Calculated properties

| crystal | space group | system | theory | result |
|---|---|---|---|---|
| CaPdO(AsO4) | P-1 | - | r2SCAN shifted to the HSE06 gap | long-wavelength index of refraction 2.76; ε_∞ 7.60; refractive index at 589 nm 2.06; birefringence in the long-wavelength limit 1.478; refractive-index anisotropy at 589 nm 0.858; E_onset (direct absorption, α = 1/μm) 1.19 eV |
| RhNiCo2 | No. 119 | - | r²SCAN | K_0 220 GPa |
| CaInBr3 | R3m | on the lattice of CaInCl3 | PBEsol | G_VRH 7.26 GPa; E_VRH 20.40 GPa; elastic stiffness coefficient c11 47.03 GPa; elastic stiffness coefficient c12 31.15 GPa; elastic stiffness coefficient c13 33.34 GPa |
| Y4CNS2 | No. 164 | - | r²SCAN | average partial charge on yttrium by Bader partitioning 1.84 e; average partial charge on carbon by Bader partitioning -2.30 e; average partial charge on nitrogen by Bader partitioning -2.06 e; average partial charge on sulfur by Bader partitioning -1.49 e |